Computed values

When copper scandium zirconium sulfide (CuScZrS4) (Imma) (at 300 kelvin) is calculated with r²SCAN, the κ_ph ∥ a is 5.6 W m⁻¹ K⁻¹, the b-direction phonon thermal conductivity k_ph is 5.2 W m⁻¹ K⁻¹ and the lattice thermal conductivity along the c axis is 4.8 W m⁻¹ K⁻¹.
We ran GGA-PBEsol on the Hf-Rh-Pd-Ag compound HfRhPdAg (Pmmm) and found that its V/N is 16 Å³ per atom.
When Rb2CaCeSe4 (P2/m) is calculated with r2SCAN+rVV10 shifted to the HSE06 gap, the calculated optical absorption onset relative to E_g is 0.43 eV, the direct optical absorption onset E_onset at 10 μm⁻¹ is 2.62 eV, the α_direct at λ = 589 nm is 0.29 per μm and the ideal PCE at 0.5 μm absorber thickness (direct transitions only) is 15.2 %.
When rubidium chromium fluoride (Rb2CrF5) (P4/mmm) (biaxial ε_∥ = +1.5%, (001) plane) is calculated with HSE, the highest Γ-point phonon frequency of the simulation cell is 607.9 cm-1, the maximum spin magnetic moment on a single atom is 2.563 μ_B, the total energy per atom referenced to zero strain is 1.156 meV per atom and the average in-plane stress (tensile positive) is 0.608 GPa.
We ran r²SCAN on the Sc-Ir-Zn-Al compound Sc2Ir4ZnAl (P4/mmm) and found that its formation energy per atom is -0.9 eV/atom.
When the (001) surface of copper niobium oxide (CuNbO3) (P21/c) (terminated by half a plane of Cu2O2, with 2 O, Nb, Nb, 2 O and Cu2O2 beneath, from the bulk band edges) is calculated with HSE, the surface ionisation energy is 6.2 eV.
We ran r²SCAN on the La-Rh-Ir compound LaRh2Ir (R-3m) and found that its Fermi-level density of states is 0.89 per eV per atom.
We ran GGA-PBEsol on Y2ScInN4 (P4/mmm) and found that its softest optical mode frequency at q = 0 (negative if unstable) is -167.8 cm-1.
We ran r²SCAN on Cs(NH3)NH2 (Pnma) and found that its V_zz(Cs) is -5.03 ×10²¹ V/m², its quadrupole asymmetry parameter for cesium is 0.79, its abs(C_Q) for Cs is 0.417 MHz and its highest zero-field quadrupole resonance frequency of the Cs nuclei is 0.083 MHz.
When the neutral Ti vacancy in MoSi2-type Ti2Pd (I4/mmm) (Ti-rich) is calculated with r²SCAN (remark: ends as Pd on Ti's site beside a vacancy of Pd), the energy of formation is 2.4 eV.
When the (001) surface of V2O5 (C2) is calculated with r2SCAN+rVV10, the surface ionisation energy is 7.9 eV.
When the (100) surface of beryllium zinc tin arsenide (BeZnSn2As4) (I-42m) (film thickness 11.5 Å) is calculated with r²SCAN, the surface energy γ is 0.9 J m-2.